* Y₃Pt₄Sn₄ (Immm, #71), 119Sn Mössbauer spectroscopy: DFT-r2SCAN mean isomer shift δ with respect to CaSnO₃ or SnO₂ 1.63 mm/s
* La₂MnPd₃Sn₄ (P4̄m2, #115), 119Sn Mössbauer spectroscopy: DFT-r2SCAN mean isomer shift δ with respect to CaSnO₃ or SnO₂ 1.74 mm/s
* CuMnSn₂Te₅ (Cmc2₁, #36), 119Sn Mössbauer spectroscopy: r²SCAN+rVV10 mean isomer shift δ with respect to CaSnO₃ or SnO₂ 3.14 mm/s
* Y₂Sn₃ (P4/m, #83), 119Sn Mössbauer spectroscopy: DFT-r2SCAN mean isomer shift δ with respect to CaSnO₃ or SnO₂ 2.18 mm/s
* Pd₂PtSn₂ (Cmc2₁, #36), 119Sn Mössbauer spectroscopy: DFT-r2SCAN mean isomer shift δ with respect to CaSnO₃ or SnO₂ 1.65 mm/s
* Sr3PtSn3 (C2/m), 119Sn Mössbauer spectrum: DFT-r2SCAN mean isomer shift δ with respect to CaSnO₃ or SnO₂ 1.97 mm/s
* NaSn₃P₃ (Pmc2₁, #26), 119Sn Mössbauer spectroscopy: r²SCAN+rVV10 mean isomer shift δ with respect to CaSnO₃ or SnO₂ 2.12 mm/s
* MgTiNi₂Sn₂ (R3m, #160), 119Sn Mössbauer spectroscopy: DFT-r2SCAN mean isomer shift δ with respect to CaSnO₃ or SnO₂ 1.63 mm/s
* Ba₄SrSn₅O₁₅ (P4/mmm, #123), 119Sn Mössbauer spectroscopy: DFT-r2SCAN mean isomer shift δ with respect to CaSnO₃ or SnO₂ 0.00 mm/s
* Ca₂Pd₄GaSn₃ (P4̄m2, #115), 119Sn Mössbauer spectroscopy: DFT-r2SCAN mean isomer shift δ with respect to CaSnO₃ or SnO₂ 1.78 mm/s
* Ni₅Sn₃ (C2/c, #15), 119Sn Mössbauer spectroscopy: DFT-r2SCAN mean isomer shift δ with respect to CaSnO₃ or SnO₂ 1.54 mm/s
* ScHfNi2Sn2 (P3m1), 119Sn Mössbauer spectrum: DFT-r2SCAN mean isomer shift δ with respect to CaSnO₃ or SnO₂ 1.54 mm/s
* Sr₂Pd₃AuSn₄ (P4̄m2, #115), 119Sn Mössbauer spectroscopy: DFT-r2SCAN mean isomer shift δ with respect to CaSnO₃ or SnO₂ 1.87 mm/s
* CaSn₂Sb₂ (Cmcm, #63), 119Sn Mössbauer spectroscopy: r²SCAN+rVV10 mean isomer shift δ with respect to CaSnO₃ or SnO₂ 2.93 mm/s
* CaMgSn₂Se₄ (P2/m, #10), 119Sn Mössbauer spectroscopy: r²SCAN+rVV10 mean isomer shift δ with respect to CaSnO₃ or SnO₂ 3.99 mm/s
* Ba₂MgZn₃Sn₄ (P4̄m2, #115), 119Sn Mössbauer spectroscopy: DFT-r2SCAN mean isomer shift δ with respect to CaSnO₃ or SnO₂ 2.05 mm/s